DFT results

| formula | symmetry | functional | result |
|---|---|---|---|
| SrBiS2F | P4/nmm | r2SCAN+rVV10 | unit cell volume (10 atoms) 225.8 Å³ |
| TaWPd6 | Cmmm | PBEsol | unit cell volume 235.6 Å³; number of formula units Z 2 |
| Ta2O5 | Cmmm | PET-OMAD-S (machine-learned potential) | unit cell volume 192.9 Å³; number of formula units Z 2 |
| Ta5Ni2 | I4/mmm | HISS | unit cell volume (Z = 2) 222.2 Å³ |